DFT results

| Compound | Symmetry | Theory | Result |
|---|---|---|---|
| ZrFeIr4Zn2 | P4/mmm | DFT-r2SCAN | states at the Fermi level per eV per atom of its element (Zr 4d) 0.13; states at the Fermi level per eV per atom of its element (Fe 3d) 0.12; states at the Fermi level per eV per atom of its element (Ir 5d) 0.25; states at the Fermi level per eV per atom of its element (Zn 3d) 0.007 |
| KEuCu2Te4 | P4mm | r2SCAN+rVV10 | states at the Fermi level per eV per atom of its element (Eu 5d) 0.068; states at the Fermi level per eV per atom of its element (Eu 4f) 2.23; states at the Fermi level per eV per atom of its element (Cu 3d) 0.13; states at the Fermi level per eV per atom of its element (Te 5s) 0.014; states at the Fermi level per eV per atom of its element (Te 5p) 0.30 |
| HfCuGeAs | P4/nmm | DFT-r2SCAN | states at the Fermi level per eV per atom of its element (Hf 5d) 0.24; states at the Fermi level per eV per atom of its element (Cu 3d) 0.030; states at the Fermi level per eV per atom of its element (Ge 4s) 0.020; states at the Fermi level per eV per atom of its element (Ge 4p) 0.11; states at the Fermi level per eV per atom of its element (As 4s) 0.003; states at the Fermi level per eV per atom of its element (As 4p) 0.073 |
| AgZnMn4Se8 | F-43m | DFT-r2SCAN | states at the Fermi level per eV per atom of its element (Ag 4d) 0.10; states at the Fermi level per eV per atom of its element (Zn 3d) 0.007; states at the Fermi level per eV per atom of its element (Mn 3d) 0.27; states at the Fermi level per eV per atom of its element (Se 4p) 0.36 |
| Hf4Ni3Pt | Pmm2 | DFT-r2SCAN | states at the Fermi level per eV per atom of its element (Hf 5d) 0.65; states at the Fermi level per eV per atom of its element (Ni 3d) 0.22; states at the Fermi level per eV per atom of its element (Pt 5d) 0.11 |
| Li2Cu2NpTe4 | C2/m | r2SCAN+rVV10 | states at the Fermi level per eV per atom of its element (Cu 3d) 0.18; states at the Fermi level per eV per atom of its element (Np 6d) 0.12; states at the Fermi level per eV per atom of its element (Np 5f) 0.78; states at the Fermi level per eV per atom of its element (Te 5s) 0.005; states at the Fermi level per eV per atom of its element (Te 5p) 0.32 |
| La2PtCuGe2 | P-6m2 | DFT-r2SCAN | states at the Fermi level per eV per atom of its element (La 5d) 0.42; states at the Fermi level per eV per atom of its element (La 4f) 0.064; states at the Fermi level per eV per atom of its element (Pt 5d) 0.34; states at the Fermi level per eV per atom of its element (Cu 3d) 0.13; states at the Fermi level per eV per atom of its element (Ge 4s) 0.012; states at the Fermi level per eV per atom of its element (Ge 4p) 0.59 |
| Y4Ir3Cu | P4/mmm | DFT-r2SCAN | states at the Fermi level per eV per atom of its element (Y 4d) 0.43; states at the Fermi level per eV per atom of its element (Ir 5d) 0.47; states at the Fermi level per eV per atom of its element (Cu 3d) 0.11 |
| PdAgAu2 | Fm-3m | DFT-r2SCAN | states at the Fermi level per eV per atom of its element (Pd 4d) 0.30; states at the Fermi level per eV per atom of its element (Ag 4d) 0.048; states at the Fermi level per eV per atom of its element (Au 5d) 0.066 |
| SrCuSn | Imm2 | DFT-r2SCAN | states at the Fermi level per eV per atom of its element (Sr 4d) 0.35; states at the Fermi level per eV per atom of its element (Cu 3d) 0.12; states at the Fermi level per eV per atom of its element (Sn 5s) 0.020; states at the Fermi level per eV per atom of its element (Sn 5p) 0.58 |
| ZrMn2Ge2 | I4/mmm | DFT-r2SCAN | states at the Fermi level per eV per atom of its element (Zr 4d) 0.68; states at the Fermi level per eV per atom of its element (Mn 3d) 0.65; states at the Fermi level per eV per atom of its element (Ge 4s) 0.007; states at the Fermi level per eV per atom of its element (Ge 4p) 0.12 |
| Pt6GaSn | I-42m | DFT-r2SCAN | states at the Fermi level per eV per atom of its element (Pt 5d) 0.64; states at the Fermi level per eV per atom of its element (Ga 4s) 0.049; states at the Fermi level per eV per atom of its element (Ga 4p) 0.037; states at the Fermi level per eV per atom of its element (Sn 5s) 0.023; states at the Fermi level per eV per atom of its element (Sn 5p) 0.029 |